Computed values

crystal	symmetry	case	functional	percentage of magnetic-ion-derived states at the poorer edge of the DMFT gap Eg, reported as 0 if Eg is zero or set by a wide band [%]
trigonal KNa2Sc2TiSe6	No. 164	double counting: fixed, bands: pbesol, kelvin: 600	PBEsol+DMFT at 600 K with a fixed double counting	0.00
tetragonal Ba3Fe4Zn2As4P2	No. 119	-	PBEsol+DMFT at 600 K with a fixed double counting	0.00
cubic ScCoIn2	No. 225	double counting: fixed, bands: pbesol, kelvin: 600	PBEsol+DMFT at 600 K with a fixed double counting	0.00
orthorhombic BaCu3O4	No. 65	double counting: fixed, bands: r2scan, kelvin: 600	r²SCAN+DMFT at 600 K with a fixed double counting	0.00
ScZrTiFe6	I-4m2	double counting: fixed, bands: r2scan, kelvin: 600	r²SCAN+DMFT at 600 K with a fixed double counting	0.00
Ti2Mn3Ga	P63/mmc	double counting: fixed, bands: pbesol, kelvin: 600	PBEsol+DMFT at 600 K with a fixed double counting	0.00
tetragonal K5Ba4Ru2Nb8O30	No. 83	double counting: following, bands: r2scan, kelvin: 600	r²SCAN+DMFT at 600 K	0.00
rhombohedral ScPd4Al3	No. 166	-	PBEsol+DMFT at 600 K with a fixed double counting	0.00